First-principles data

crystal  symmetry  case  method  isomer shift against Ir metal (Ir) [mm/s]
Hf2Ti3Ir  P63/mmc  193Ir Mössbauer spectrum  DFT-r2SCAN  2.24
Rh4IrCu  C2/m  193Ir Mössbauer spectrum  DFT-r2SCAN  0.74